DFT results

Mg5ZnGa2 (P63/mmc) by DFT (r2SCAN) -> field gradient Vzz (Zn) -3.14 ×10²¹ V/m², field gradient's asymmetry (Zn) 0.00, quadrupole coupling size (Zn) 9.27 MHz, highest NQR line (Zn) 2.78 MHz, field gradient Vzz (Ga) 0.82 ×10²¹ V/m², field gradient's asymmetry (Ga) 0.00
PbLiSeF (P4/nmm) by DFT-PBEsol -> mean electron mass 0.30 m_e
Cs2CaMnCl6 (Fm-3m) by r2SCAN+U+rVV10 -> energy above hull 0.0 meV/atom, density 3.34 g/cm³
anatase TiO2 (I4_1/amd) by revPBE -> energy of formation -2.9 eV/atom; vs expt.: formation enthalpy -939.7 kJ/mol, or -3.246 eV/atom (anatase, 298 K)
CaFe2O3 (Pmmn) by r2SCAN+U -> volume 12 Å³/atom
Al2 Ga3 Y1 (C2/c) by DFT (r2SCAN) -> mean Bader basin volume (Y) 16.7 Å³, mean Bader basin volume (Ga) 20.9 Å³, mean Bader basin volume (Al) 17.4 Å³
Ni3Ir2 (R-3m), (01-18) surface by DFT (r2SCAN) -> surface energy 2.4 J/m2
P4/mmm NbRu(111) on P-3m1 CaZn2As2(10-11) by r2SCAN+rVV10 -> shortest distance across 2.58 Å, interface dipole 0.91 eV
ordered HfSb0.5As0.5 (R3m) by DFT (r2SCAN) -> states at the Fermi level 0.065 per eV per atom
P21/c SrNb2O6(101) on P3121 BaZnO2(10-10) by r2SCAN+rVV10 with HSE06 band edges -> valence offset (film less substrate) -1.13 eV, conduction offset (film less substrate) -0.604 eV
Ca1 Ni4 Zn8 (I4/mmm) by DFT (r2SCAN) -> quadrupole coupling size (Ni) 12.8 MHz, highest NQR line (Ni) 6.40 MHz
Cd1 Cs1 F5 Rb2 (Immm), (100)-plane biaxial strain: -2.25% by GLLB-SC -> mean electron mass 0.69 m_e
Ag3 F1 Se1 (P2_1/c) by DFT (r2SCAN) -> electrons per atom (filled shells, Ag 4d) 9.8, band centre from the valence band top (filled shells, Ag 4d) -3.38 eV, electrons per atom (filled shells, Se 4p) 4.8, band centre from the valence band top (filled shells, Se 4p) -2.89 eV, electrons per atom (filled shells, F 2p) 5.7, band centre from the valence band top (filled shells, F 2p) -3.97 eV
Au2 Bi1 In2 Sb1 (P-4m2), (001)-plane biaxial strain: +1% by DFT-PBEsol -> volume 25 Å³/atom
FrSiS3 (Cc) by r2SCAN+rVV10 -> nearest neighbours (Si–S) 2.03 Å, nearest neighbours (S–S) 2.11 Å, nearest neighbours (Fr–S) 3.51 Å
CsFeCl3·2H2O (Pcca) by r2SCAN+U -> energy of formation -1.4 eV/atom